Simulation summary

Compound; Symmetry; Functional; Result
H2HgNBr; Pmma; HSE06+D3; "unit cell volume (10 atoms) 165.8 Å³; volume per atom 16.58 Å³"
potassium tantalum sulfide KTaS4; #144; r2SCAN; "unit cell volume 1325 Å³; number of atoms in the cell 36"
intermetallic CoNi2Fe2; #139; PBE; "unit cell volume 113.9 Å³; number of formula units Z 2"
Sc3O4Br; #123; r2SCAN; "unit cell volume 116.1 Å³; number of atoms in the cell 8"
ordered Hf0.5Zr0.5Si0.5Ge0.5O4; #119; MACE-MPA-0 (machine-learned potential); "unit cell volume 278.9 Å³; number of atoms in the cell 24"
NbReS4; P-6m2; PBE+D3(BJ); unit cell volume (6 atoms) 106.5 Å³
K2NiF4-type Ca2SiO4; I4/mmm; rev-vdW-DF2; unit cell volume (Z = 2) 149.0 Å³
SnSi4Ge2C3; #8; PET-MAD-S 1.6 (machine-learned potential); "unit cell volume (Z = 2) 300.1 Å³; volume per atom 15.00 Å³"